Computed values

Q: What does PET-OMAD-S (machine-learned potential) give for Li2TaVO6 in #83?
A: The unit cell volume is 103.7 Å³ and the number of formula units Z is 1.

Task: estimate the r2SCAN+SOC result for SnCdHgSe3 in #156.
Answer: cell volume V 190.9 Å³ and number of formula units Z 1